PET-OMat-S (machine-learned potential) gives TaMoN (#129) a unit-cell volume of 75.17 Å³, a number of atoms in the cell of 6 and a volume per atom of 12.53 Å³.
r²SCAN predicts that InGa12Al6 (R-3m) has a unit-cell volume (hexagonal axes) of 1056 Å³ and a number of atoms in the cell of 57.
SCAN+rVV10 predicts that Ba6InGaO10 (#121) has a unit-cell volume of 628.1 Å³, a number of atoms in the cell of 36 and a volume per atom of 17.45 Å³.
r²SCAN gives LiTa5O13 (#26) a unit-cell volume (Z = 2) of 444.2 Å³.
MACE-MPA-0 (machine-learned potential) predicts that Ag2Cu2Cd2SnGeSe8 (#5) has a unit-cell volume (32 atoms) of 844.0 Å³.
SevenNet-l3i5 (machine-learned potential) gives AgScF4 (#166) a unit-cell volume (hexagonal axes, 18 atoms) of 249.2 Å³ and a volume per atom of 13.85 Å³.
r²SCAN gives CsMgH3 (R-3m) a unit-cell volume (hexagonal axes) of 748.3 Å³, a number of formula units Z of 9 and a volume per atom of 16.63 Å³.
BLYP gives CaMg2Sb2 (#164) a unit-cell volume (5 atoms) of 150.0 Å³ and a volume per atom of 30.00 Å³.
PBE0 predicts that vulcanite copper(II) telluride (#59) has a unit-cell volume (Z = 2) of 97.24 Å³ and a volume per atom of 24.31 Å³.
r2SCAN+U gives CsCdNpI6 (#5) a unit-cell volume of 942.8 Å³, a number of atoms in the cell of 18 and a volume per atom of 52.38 Å³.
r²SCAN gives Ba3CaSe4 (Cmmm) a unit-cell volume of 545.5 Å³ and a number of formula units Z of 2.
PET-MAD-S 1.6 (machine-learned potential) predicts that Ga2BP3 (Cmc21) has a unit-cell volume of 405.6 Å³, a number of formula units Z of 4 and a volume per atom of 16.90 Å³.
PBEsol gives KIrTe2 (P-3m1) a unit-cell volume (4 atoms) of 110.7 Å³.
r²SCAN gives BaZnSnSi2 (#119) a unit-cell volume of 235.3 Å³ and a number of atoms in the cell of 10.
r²SCAN gives La2Ti4CoIr3 (#38) a unit-cell volume of 388.8 Å³ and a number of atoms in the cell of 20.
PBEsol predicts that CrCu3 (#221) has a unit-cell volume (4 atoms) of 48.60 Å³.